Simulation summary

Pd$_{5}$Ca (space group #191) / r2SCAN / cell volume 107.3 Å³ / number of formula units Z 1
Y2GaSn2As (space group Amm2) / PET-MAD-S 1.6 (machine-learned potential) (remark: doubtful: it relaxed to a cell whose proportions differ from the given one's by over 8%) / volume of the unit cell 287.2 Å³ / number of atoms in the cell 12
Eu$_{3}$GeO (space group #74) / r2SCAN / volume of the conventional unit cell 474.0 Å³ / number of formula units Z 4 / volume per atom 23.70 Å³
LaSc2InN (space group P4/mmm) / TM / volume of the unit cell (Z = 1) 104.6 Å³ / volume per atom 20.92 Å³
SnPdCu$_{2}$ (space group #216) / PET-OMat-S (machine-learned potential) / unit cell volume (Z = 4) 244.1 Å³
CuMgPdSn (space group F-43m) / PET-OMAD-S (machine-learned potential) / volume of the unit cell (16 atoms) 256.3 Å³ / volume per atom 16.02 Å³
TaInLaKO$_{6}$ (space group #99) / MACE-MPA-0 (machine-learned potential) / unit-cell volume (Z = 1) 140.8 Å³
GdSbO$_{4}$ (space group #15) / r2SCAN / unit cell volume (Z = 4) 306.5 Å³
ordered MgCu$_{2}$Si$_{0.5}$Ge$_{0.5}$S$_{3}$Se (space group #8) / PBEsol / conventional cell volume 623.5 Å³ / number of atoms in the cell 32 / volume per atom 19.48 Å³
TiIn3 (space group I4/mmm) / r2SCAN / volume of the unit cell 168.1 Å³ / number of atoms in the cell 8
C$_{2}$H$_{5}$F$_{6}$N$_{2}$As (space group #14) / r2SCAN+D4 / cell volume V (64 atoms) 650.1 Å³
Hf$_{3}$SnPb$_{2}$O$_{9}$ (space group #65) / LDA / unit cell volume 406.0 Å³ / number of atoms in the cell 30